Crystal, Space group, Functional, Remark, E_f [eV per atom]
tin iron aluminum oxide (Sn4FeAl2O), P-3m1, HSE06 hybrid DFT, doubtful: it includes the strain energy of another functional's geometry, 0.12
NbW2B6, R-3m, HSE06 hybrid DFT, doubtful: it includes the strain energy of another functional's geometry, -0.32
ScTi3C2S2, P3m1, r2SCAN meta-GGA, -, -1.42
NaAcAlNbO6, R3, r2SCAN meta-GGA, -, -3.15